crystal, space group, theory, result
LaNbO4, No. 115, SevenNet-l3i5 (machine-learned potential), unit cell volume (6 atoms) 77.40 Å³; volume per atom 12.90 Å³
Al5BN3P3, No. 8, DFT-LDA, cell volume V 324.1 Å³; number of atoms in the cell 24; volume per atom 13.50 Å³
Ti4CuAgAl6, No. 12, SevenNet-l3i5 (machine-learned potential), volume of the unit cell 381.4 Å³; number of formula units Z 2; volume per atom 15.89 Å³
Ba2RhCrO5, Fmmm, PBE+U, volume of the unit cell 1118 Å³; number of atoms in the cell 72
marcasite-type OsTe2, -, r2SCAN meta-GGA, cell volume V (Z = 2) 139.4 Å³; volume per atom 23.24 Å³
YAg2ScO4, No. 162, r2SCAN meta-GGA, cell volume 361.9 Å³; number of formula units Z 3
La4RhAg2In, R-3m, GGA-PBEsol, volume of the unit cell (hexagonal axes) 619.9 Å³; number of atoms in the cell 24
KBe4AlAsP3, No. 44, r2SCAN+rVV10, conventional cell volume 338.6 Å³; number of atoms in the cell 20
BiCu2VO6, No. 2, r2SCAN meta-GGA, unit cell volume (Z = 6) 763.8 Å³
fluorite-type SiO2, Fm-3m, GGA-PBEsol, conventional cell volume 93.40 Å³; number of atoms in the cell 12; volume per atom 7.783 Å³
MoPdGe, No. 129, WC, conventional cell volume (Z = 2) 93.78 Å³; volume per atom 15.63 Å³
Ag8Se, No. 139, r2SCAN+rVV10, cell volume (18 atoms) 313.9 Å³